* Y-Co-Zn compound Y3CoZn2 (No. 123), under an applied pressure of 1 GPa: PBEsol+DMFT electronic heat capacity coefficient γ 18.246 mJ/(mol K²)
* Ta4V2N3 (C2/m): PBEsol+DMFT electronic heat capacity coefficient γ 13.176 mJ/(mol K²)
* Zn3CuS4 (P-43m), +3% uniaxial strain along [111]: PBEsol+DMFT electronic heat capacity coefficient γ 8.112 mJ/(mol K²)
* hcp nickel (Ni), +3% [0001] uniaxial strain: PBEsol+DMFT electronic heat capacity coefficient γ 27.75 mJ/(mol K²); vs measured: unstrained Ni (Fm-3m): Sommerfeld coefficient = 7.28 mJ/(mol K²) (low temperature)
* Ti-Co-Ga compound Ti3Co2Ga3 (No. 189): PBEsol+DMFT electronic heat capacity coefficient γ 11.336 mJ/(mol K²)
* CoIrSb2O8 (No. 2), -0.75% (010) biaxial strain: PBEsol+DMFT electronic heat capacity coefficient γ 15.95 mJ/(mol K²)
* Tb-Fe-Bi compound Tb6FeBi2 (No. 189): PBEsol+DMFT electronic heat capacity coefficient γ 26.415 mJ/(mol K²)
* Co2C (dicobalt carbide) (No. 58), -2.4% [100] uniaxial strain: PBEsol+DMFT electronic heat capacity coefficient γ 8.991 mJ/(mol K²)
* hafnium vanadium antimonide (HfVSb) (No. 139): PBEsol+DMFT electronic heat capacity coefficient γ 4.179 mJ/(mol K²)
* Ta-W-Mo compound Ta2W3Mo2 (No. 166): PBEsol+DMFT electronic heat capacity coefficient γ 6.769 mJ/(mol K²)
* Sr2Fe4GeP3 (No. 38), shear strain of +1.5% between the [100] and [010] directions: PBEsol+DMFT electronic heat capacity coefficient γ 17.58 mJ/(mol K²)
* yttrium palladium silicide (Y2Pd2Si) (No. 12): PBEsol+DMFT electronic heat capacity coefficient γ 6.875 mJ/(mol K²)